DFT results

Crystal  Symmetry  Theory  Result
Cd$_2$Se$_3$S  Pm  r2SCAN+rVV10  unit cell volume 145.1 Å³; number of formula units Z 1
KSrTiTaO$_6$  Cm  r2SCAN+rVV10  volume of the conventional unit cell 248.0 Å³; number of atoms in the cell 20
Cu2SiTeS2  Cc  HSE06 hybrid DFT  conventional cell volume (Z = 4) 486.1 Å³
CsCuThTe$_3$  Cmcm  HSE06 hybrid DFT  cell volume V 896.9 Å³; number of formula units Z 4; volume per atom 37.37 Å³
ordered Cd$_{0.75}$Zn$_{0.25}$S  Amm2  Stillinger-Weber (force field)  conventional cell volume (16 atoms) 376.2 Å³; volume per atom 23.51 Å³
Cu3Au-type HfRh$_3$  -  MS2  unit cell volume 59.00 Å³; number of formula units Z 1
TiFePd$_6$  P4/mmm  r2SCAN+rVV10  unit cell volume 115.4 Å³; number of formula units Z 1
AgY$_2$ScC  P4/mmm  OFR2  volume of the conventional unit cell (Z = 1) 106.1 Å³
Li$_5$AlN$_2$Te  P4/mmm  DFT-LDA  unit cell volume (9 atoms) 129.3 Å³
Y2Cu7Al3  P2/m  r2SCAN meta-GGA  volume of the conventional unit cell (12 atoms) 184.3 Å³; volume per atom 15.36 Å³
Cd$_5$Ag  P$\bar{6}$m2  r2SCAN meta-GGA  conventional cell volume (6 atoms) 122.6 Å³; volume per atom 20.43 Å³
CaIn$_2$Bi$_2$  P6$_3$/mmc  DFT-LDA  volume of the unit cell (Z = 2) 325.3 Å³
Ca7Al4Ge6  C2/m  r2SCAN meta-GGA  cell volume V (34 atoms) 827.2 Å³
Ag$_2$Ge$_4$Sb$_5$As  Cm  SevenNet-0 (machine-learned potential)  unit cell volume 722.5 Å³; number of formula units Z 2
iridium diselenide  Pnma  r2SCAN-L  volume of the conventional unit cell 484.8 Å³; number of formula units Z 8
Ta$_2$Ni$_3$Se$_8$  Pbam  r2SCAN meta-GGA  conventional cell volume (26 atoms) 561.6 Å³
Mg$_4$GaSn  P4/mmm  PET-OMat-S (machine-learned potential)  unit-cell volume (Z = 1) 148.0 Å³
Ti$_6$CoCu  I4/mmm  DFT (PBEsol)  unit cell volume 236.8 Å³; number of atoms in the cell 16
NbVW  Cmme  r2SCAN meta-GGA  unit-cell volume 188.0 Å³; number of atoms in the cell 12
KLiBi$_2$O$_6$  R3  PBEsol+D3(BJ)  volume of the conventional unit cell (hexagonal axes) 411.0 Å³; number of formula units Z 3
Ti$_2$V$_2$C$_7$S$_8$  P3  r2SCAN meta-GGA  volume of the conventional unit cell (38 atoms) 602.3 Å³; volume per atom 15.85 Å³
Mn$_5$Fe  P$\bar{6}$2m  DFT (PBEsol)  unit-cell volume (Z = 1) 61.34 Å³
Ti$_3$GeO$_8$  C2  DFT (PBEsol)  unit cell volume (24 atoms) 561.4 Å³
TiNiGe  Pnma  DFT (PBE)  unit-cell volume 167.8 Å³; number of atoms in the cell 12
CoGa$_2$  P4/mmm  MACE-MPA-0 (machine-learned potential)  cell volume V (Z = 1) 44.34 Å³
Mg2Cd2SeTe3  Pmmm  DFT (PBEsol)  conventional cell volume 202.7 Å³; number of atoms in the cell 8; volume per atom 25.33 Å³
Sc$_2$CaSnO$_6$  R3  MACE-MPA-0 (machine-learned potential)  unit cell volume (hexagonal axes) 385.8 Å³; number of atoms in the cell 30
ordered Sn$_{2.5}$Ge$_{0.5}$C$_2$  R3m  DFT-LDA  unit cell volume (hexagonal axes, 30 atoms) 527.7 Å³
PtZnGa  F$\bar{4}$3m  DFT (PBE)  unit cell volume 214.2 Å³; number of atoms in the cell 12
Cs2NaAs  P63/mmc  r2SCAN+rVV10  unit cell volume (Z = 2) 312.0 Å³
La$_6$Sn$_2$Si  Amm2  r2SCAN meta-GGA  volume of the unit cell 579.6 Å³; number of atoms in the cell 18
MoSSe  Pnma  r2SCAN meta-GGA  unit cell volume (Z = 4) 212.6 Å³